Simulation summary

According to r2SCAN meta-GGA, orthorhombic AgAu2Sb [Pmmm, No. 47] has a 44 component of the elastic stiffness tensor in Voigt notation of 54.3 GPa, a 55 component of the elastic stiffness tensor in Voigt notation of 16.3 GPa and a 66 component of the elastic stiffness tensor in Voigt notation of 32.5 GPa.